| Compound | Symmetry | Theory | Remark | Total magnetic moment [μB per formula unit] |
|---|---|---|---|---|
| FeIrRhGe | F-43m | GGA-PBEsol | another spin order may be lower | 3.52 |
| Ag2 Cu1 S3 Sb1 | Cc | r2SCAN+rVV10 | - | 0.00 |